DFT results

Formula & Space group & Theory & Result \\
\hline
GeIn$_{5}$La$_{6}$ & Cmmm, orthorhombic & r2SCAN & unscreened Drude plasma frequency ħω_p 3.11 eV; unscreened plasma energy (minimum over polarisation directions) 2.64 eV; lowest plasmon energy ħω_pl 11.81 eV; plasmonic quality factor −ε$_{1}$/ε$_{2}$ at 633 nm 0.08; solar absorptance of an opaque sample 41 %; visible light transmittance of a 10 nm film 22 % \\
PtS$_{2}$SnTe$_{2}$ & P2/m, monoclinic & optB88-vdW & elastic-constant Debye temperature T$_{D}$ 191.1 K \\